Mn6GaSn (P4/mmm, No. 123) / DFT-HSE06 (remark: not the ground state; doubtful) / heat of formation: 0.00 eV per atom
MgWS4 (P2/c), -4.5% biaxial strain in the (100) plane / DFT-PBEsol / mean atomic volume: 19.3 Å³ per atom
LaAl0.375Cu0.625O3 (R-3c, No. 167), random substitutional alloy / DFT-HSE06 (remark: The cell didn't keep the structure that is given, since the atoms of one kind of site moved 0.09 Å together, so its values are those of a distorted form) / calculated Eg: 1.88 eV
FeGeSe (P21/c) / r2SCAN + SOC (remark: The undoped crystal's own electrons and holes change the coefficient by 10 μV/K or more up to 10²⁰ per cm³ at 600 K and up to 10²⁰ at 900 K, and the second set's often at heavier doping and lower temperature too. Those values, of which some even have their sign reversed, hang on the gap, and on giving electrons and holes the same relaxation time. r2SCAN usually makes a gap too narrow) / thermopower of the undoped material at 300 K assuming DOS-proportional scattering: -766 uV/K / thermopower of the undoped material at 600 K assuming DOS-proportional scattering: -406 uV/K / thermopower of the undoped material at 900 K assuming DOS-proportional scattering: -275 uV/K